Calculated properties

r²SCAN+rVV10 gives AlGeSe<sub>3</sub> (space group P-31m, trigonal) (at 600 K) a frequency below which heat is carried in 100 nm grains (50%) of 51 cm-1 and a frequency below which heat is carried in 100 nm grains (90%) of 93 cm-1.
r²SCAN+rVV10 gives Te<sub>2</sub>Se (space group P6<sub>3</sub>mc, hexagonal) (at 300 K) a frequency below which heat is carried in 100 nm grains (50%) of 39 cm-1 and a frequency below which heat is carried in 100 nm grains (90%) of 113 cm-1.
r²SCAN+rVV10 predicts that BaGaSb (space group P3m1) (at 600 K) has a frequency below which heat is carried in 100 nm grains (50%) of 56 cm-1 and a frequency below which heat is carried in 100 nm grains (90%) of 91 cm-1.
r²SCAN predicts that CuFe<sub>2</sub>InSe<sub>4</sub> (space group I-42m, tetragonal) (at 300 K) has a frequency below which heat is carried in 100 nm grains (50%) of 46 cm-1 and a frequency below which heat is carried in 100 nm grains (90%) of 97 cm-1.